DFT results

tapiolite-(Mn) (MnO6Ta2), 300 K
functional: r2SCAN+U
lattice thermal conductivity: 6.5 W/(m K)
isotopically pure lattice thermal conductivity: 6.5 W/(m K)
lattice thermal conductivity in 100 nm grains: 4.7 W/(m K)
lattice thermal diffusivity: 2.4 mm²/s
isochoric heat capacity: 2.69 MJ/(m³ K)
heat capacity weighted anharmonic linewidth percent of frequency: 3.0